First-principles data

AlLi3Sb2 in Ibam by r2SCAN shifted to the HSE06 gap => computed E_onset − Eg 1.16 eV, lowest photon energy with direct absorption coefficient α_dir ≥ 10 μm⁻¹ 2.29 eV, absorption coefficient at 589 nm from direct transitions 2.9 per μm, ideal solar cell efficiency for a 0.5 μm thick absorber with direct absorption only 5.4 %
CsBC3BrF9 in P213 by r2SCAN meta-GGA => electron DOS effective mass 10 m_e, effective DOS Nc (T = 300 K) 7.9e+20 cm⁻³, spacing of the two lowest CBs 0.00 eV, density-of-states mass md* for holes 49 m_e, effective DOS Nv (T = 300 K) 8.5e+21 cm⁻³, VB1–VB2 splitting 0.00 eV
Ba2SF2 in P-3m1 by vdW-DF-C09 => bulk modulus B0 56 GPa
NiTmSi2 in Cmcm by r2SCAN meta-GGA => mean imaginary part of the interband dielectric function from 800 to 2500 nm 22
(100)-oriented ScYO2S surface in P4mm, outermost layer a half layer of ScOS, subsurface YO, from the bulk band edges by HSE06 hybrid DFT => conduction band minimum below the vacuum level 1.76 eV
(100)-oriented AlIn4Sb5 surface in I-4m2, 9.1 Å thick layer by HSE06 hybrid DFT => surface ionization energy 4.97 eV
PdZnCuF6 in P-31c by r2SCAN meta-GGA => effective mass of electrons 6.50 m_e
CaHN in Pnma by r2SCAN meta-GGA => volume 11.3 Å³/atom